We ran M06-2X on MgAg2SnSSe3 (space group Cm) and found that its calculated smallest direct gap is 3.690 eV.